Computed values

MnFe2CuN (P4/mmm) by r2SCAN => magnetic moment 8.82 μB/formula unit
MnFeCoPd (#99) by PBEsol (remark: another spin order may be lower) => total magnetic moment 6.63 μB per formula unit
ullmannite-type IrSbSe (P213) by r2SCAN+rVV10 => total spin moment 0.00 μB/formula unit
AgCoI4 (#82) by r2SCAN+U+rVV10 => net magnetic moment per formula unit 2.16 μB